Simulation summary

Within r2SCAN meta-GGA, Co3InSnS2 (space group R-3m) is found to have a net magnetic moment of 0.00 μB per formula unit.